Simulation summary

When Ga₂LiKH₈ [R-3] is calculated with r²SCAN, the Bader volume averaged over K sites is 21.7 Å³, the Bader volume averaged over Li sites is 3.9 Å³, the Bader volume averaged over Ga sites is 16.1 Å³ and the Bader volume averaged over H sites is 12.1 Å³.
We ran r²SCAN+U on V₃BaCs₂F₁₂ [C2/m] and found that its number of 5p electrons per cesium atom in filled states is 6.0, its centroid of the occupied Cs 5p PDOS (E_F = 0) is -9.05 eV, its number of 5p electrons per barium atom in filled states is 5.9, its centroid of the occupied Ba 5p PDOS (E_F = 0) is -13.18 eV, its number of 3d electrons per vanadium atom in filled states is 3.1 and its centroid of the occupied V 3d PDOS (E_F = 0) is -2.92 eV.